Calculated properties

With r2SCAN meta-GGA, we obtain for KNa$_{4}$O$_{5}$Sb in C2/m a K 3p electron count per atom (filled states) of 5.9, a mean energy of the filled potassium 3p states measured from the valence band edge of -12.63 eV, a Sb 5s electron count per atom (filled states) of 0.8, a mean energy of the filled antimony 5s states measured from the valence band edge of -7.16 eV, a Sb 5p electron count per atom (filled states) of 1.2 and a mean energy of the filled antimony 5p states measured from the valence band edge of -3.64 eV.

With r2SCAN meta-GGA, we obtain for AsS$_{2}$Sc$_{4}$Se in P2/m a Se 4p electron count per atom (filled states) of 4.8, a normalized first moment of the occupied Se 4p projected density of states about E$_{F}$ of -4.90 eV, a S 3p electron count per atom (filled states) of 4.8 and a normalized first moment of the occupied S 3p projected density of states about E$_{F}$ of -5.63 eV.

With r2SCAN+rVV10, we obtain for GeI$_{3}$Rb in P2$_{1}$2$_{1}$2$_{1}$ a Rb 4p electron count per atom (filled states) of 6.0, a mean energy of the filled rubidium 4p states measured from the valence band edge of -10.51 eV, a Ge 4s electron count per atom (filled states) of 2.0, a mean energy of the filled germanium 4s states measured from the valence band edge of -6.45 eV, a Ge 4p electron count per atom (filled states) of 1.9 and an I 5p electron count per atom (filled states) of 5.3.

Calculations on GeNa$_{3}$Se$_{3}$ in P2$_{1}$/c with r2SCAN+rVV10 yield a Ge 4s electron count per atom (filled states) of 1.3, a mean energy of the filled germanium 4s states measured from the valence band edge of -9.01 eV, a Ge 4p electron count per atom (filled states) of 2.4, a Se 4p electron count per atom (filled states) of 4.9 and a mean energy of the filled selenium 4p states measured from the valence band edge of -1.60 eV.

With r2SCAN meta-GGA, we obtain for MgSn$_{3}$Zr$_{5}$ in P6$_{3}$/mcm a Zr 4d electron count per atom (filled states) of 3.3, a normalized first moment of the occupied Zr 4d projected density of states about E$_{F}$ of -1.65 eV, a Sn 5s electron count per atom (filled states) of 1.3, a normalized first moment of the occupied Sn 5s projected density of states about E$_{F}$ of -7.93 eV, a Sn 5p electron count per atom (filled states) of 3.0 and a normalized first moment of the occupied Sn 5p projected density of states about E$_{F}$ of -2.76 eV.

Calculations on Al$_{3}$Ge$_{2}$Ni$_{5}$ in Cmcm with r2SCAN meta-GGA yield a Ge 4p electron count per atom (filled states) of 3.0 and a normalized first moment of the occupied Ge 4p projected density of states about E$_{F}$ of -4.36 eV.

Calculations on Tl2MgVF6 in Fm-3m with r2SCAN+U yield a Tl 6s electron count per atom (filled states) of 1.9, a mean energy of the filled thallium 6s states measured from the valence band edge of -4.52 eV, a Tl 6p electron count per atom (filled states) of 0.5, a mean energy of the filled thallium 6p states measured from the valence band edge of -6.12 eV, a V 3d electron count per atom (filled states) of 3.4 and a mean energy of the filled vanadium 3d states measured from the valence band edge of -0.68 eV.

With r2SCAN meta-GGA, we obtain for RbCuPu2S4 in Cmcm a Rb 4p electron count per atom (filled states) of 6.0, a mean energy of the filled rubidium 4p states measured from the valence band edge of -11.23 eV, a Cu 3d electron count per atom (filled states) of 9.7, a mean energy of the filled copper 3d states measured from the valence band edge of -2.35 eV, a Pu 6d electron count per atom (filled states) of 2.0 and a Pu 5f electron count per atom (filled states) of 5.3.

With r2SCAN meta-GGA, we obtain for Rh5Ge2As in Pbam a Rh 4d electron count per atom (filled states) of 8.4, a normalized first moment of the occupied Rh 4d projected density of states about E$_{F}$ of -2.83 eV, a Ge 4s electron count per atom (filled states) of 1.4, a normalized first moment of the occupied Ge 4s projected density of states about E$_{F}$ of -9.91 eV, a Ge 4p electron count per atom (filled states) of 2.6 and a normalized first moment of the occupied Ge 4p projected density of states about E$_{F}$ of -4.60 eV.

With r2SCAN+rVV10, we obtain for I$_{4}$KY in C2/m a K 3p electron count per atom (filled states) of 6.0, a mean energy of the filled potassium 3p states measured from the valence band edge of -12.76 eV, an Y 4d electron count per atom (filled states) of 1.7, an I 5p electron count per atom (filled states) of 5.4 and a mean energy of the filled iodine 5p states measured from the valence band edge of -1.39 eV.

Calculations on AlGaGe in F-43m with r2SCAN meta-GGA yield a Ge 4s electron count per atom (filled states) of 1.4, a normalized first moment of the occupied Ge 4s projected density of states about E$_{F}$ of -7.98 eV, a Ge 4p electron count per atom (filled states) of 2.6 and a normalized first moment of the occupied Ge 4p projected density of states about E$_{F}$ of -3.43 eV.

With r2SCAN meta-GGA, we obtain for Ba2UOsO8 in P-1 a Ba 5p electron count per atom (filled states) of 5.9, a mean energy of the filled barium 5p states measured from the valence band edge of -11.70 eV, a U 6d electron count per atom (filled states) of 1.6, a mean energy of the filled uranium 6d states measured from the valence band edge of -4.32 eV, a U 5f electron count per atom (filled states) of 2.5 and a mean energy of the filled uranium 5f states measured from the valence band edge of -2.75 eV.

With r2SCAN meta-GGA, we obtain for GdO$_{6}$RuSr$_{2}$ in C2/m a Gd 5d electron count per atom (filled states) of 1.3, a mean energy of the filled gadolinium 5d states measured from the valence band edge of -3.08 eV, a Gd 4f electron count per atom (filled states) of 7.1, a mean energy of the filled gadolinium 4f states measured from the valence band edge of -2.41 eV, a Ru 4d electron count per atom (filled states) of 5.5 and a mean energy of the filled ruthenium 4d states measured from the valence band edge of -4.17 eV.

Calculations on Ce$_{3}$NaRb$_{3}$Se$_{8}$ in R-3m with r2SCAN+rVV10 yield a Rb 4p electron count per atom (filled states) of 6.0, a mean energy of the filled rubidium 4p states measured from the valence band edge of -10.58 eV, a Ce 5d electron count per atom (filled states) of 2.1, a Ce 4f electron count per atom (filled states) of 1.0, a mean energy of the filled cerium 4f states measured from the valence band edge of -0.77 eV and a Se 4p electron count per atom (filled states) of 4.7.

With r2SCAN meta-GGA, we obtain for Lu$_{5}$Pb$_{3}$ in P6$_{3}$/mcm a Lu 5d electron count per atom (filled states) of 2.0, a normalized first moment of the occupied Lu 5d projected density of states about E$_{F}$ of -2.05 eV, a Lu 4f electron count per atom (filled states) of 14, a normalized first moment of the occupied Lu 4f projected density of states about E$_{F}$ of -5.56 eV, a Pb 6s electron count per atom (filled states) of 1.4 and a normalized first moment of the occupied Pb 6s projected density of states about E$_{F}$ of -9.28 eV.

Calculations on InMoO$_{6}$Sn in P4$_{2}$nm with r2SCAN+U yield a Sn 5p electron count per atom (filled states) of 0.8, a mean energy of the filled tin 5p states measured from the valence band edge of -4.50 eV, a Mo 4d electron count per atom (filled states) of 3.4, a mean energy of the filled molybdenum 4d states measured from the valence band edge of -3.93 eV, an O 2p electron count per atom (filled states) of 4.9 and a mean energy of the filled oxygen 2p states measured from the valence band edge of -2.94 eV.

Calculations on MnRhRuSi in F-43m with r2SCAN meta-GGA yield a Mn 3d electron count per atom (filled states) of 5.6, a normalized first moment of the occupied Mn 3d projected density of states about E$_{F}$ of -2.96 eV, a Ru 4d electron count per atom (filled states) of 7.6, a normalized first moment of the occupied Ru 4d projected density of states about E$_{F}$ of -2.91 eV, a Rh 4d electron count per atom (filled states) of 8.4 and a normalized first moment of the occupied Rh 4d projected density of states about E$_{F}$ of -3.48 eV.

Calculations on B$_{4}$ScTa in P6/mmm with r2SCAN meta-GGA yield a Sc 3d electron count per atom (filled states) of 2.0, a normalized first moment of the occupied Sc 3d projected density of states about E$_{F}$ of -3.20 eV, a Ta 5d electron count per atom (filled states) of 3.8, a normalized first moment of the occupied Ta 5d projected density of states about E$_{F}$ of -4.65 eV, a B 2p electron count per atom (filled states) of 2.5 and a normalized first moment of the occupied B 2p projected density of states about E$_{F}$ of -5.42 eV.

With r2SCAN+U, we obtain for CuFe$_{2}$O$_{10}$P$_{2}$ in P2$_{1}$/c an O 2p electron count per atom (filled states) of 5.0 and a normalized first moment of the occupied O 2p projected density of states about E$_{F}$ of -3.09 eV.

With r2SCAN meta-GGA, we obtain for Sr2Rh2Sb in C2/c a Rh 4d electron count per atom (filled states) of 8.8, a normalized first moment of the occupied Rh 4d projected density of states about E$_{F}$ of -1.92 eV, a Sb 5s electron count per atom (filled states) of 1.7, a normalized first moment of the occupied Sb 5s projected density of states about E$_{F}$ of -9.99 eV, a Sb 5p electron count per atom (filled states) of 3.8 and a normalized first moment of the occupied Sb 5p projected density of states about E$_{F}$ of -3.54 eV.

Calculations on Al$_{12}$AuY$_{4}$ in Im-3m with r2SCAN meta-GGA yield an Y 4d electron count per atom (filled states) of 2.5, a normalized first moment of the occupied Y 4d projected density of states about E$_{F}$ of -2.53 eV, an Au 5d electron count per atom (filled states) of 9.5, a normalized first moment of the occupied Au 5d projected density of states about E$_{F}$ of -6.28 eV, an Al 3p electron count per atom (filled states) of 2.1 and a normalized first moment of the occupied Al 3p projected density of states about E$_{F}$ of -3.52 eV.

With r2SCAN+rVV10, we obtain for ordered Cs$_{1.5}$Rb$_{0.5}$AuP in Pm a P 3p electron count per atom (filled states) of 4.5 and a mean energy of the filled phosphorus 3p states measured from the valence band edge of -1.89 eV.

Calculations on Al$_{4}$CaGe$_{2}$Pt in R-3m with r2SCAN meta-GGA yield a Ge 4p electron count per atom (filled states) of 3.5 and a normalized first moment of the occupied Ge 4p projected density of states about E$_{F}$ of -2.39 eV.

Calculations on BaZn2V2O8 in R-3 with r2SCAN meta-GGA yield a Ba 5p electron count per atom (filled states) of 5.9, a mean energy of the filled barium 5p states measured from the valence band edge of -10.61 eV, a Zn 3d electron count per atom (filled states) of 9.9, a mean energy of the filled zinc 3d states measured from the valence band edge of -4.28 eV, a V 3d electron count per atom (filled states) of 3.0 and a mean energy of the filled vanadium 3d states measured from the valence band edge of -3.22 eV.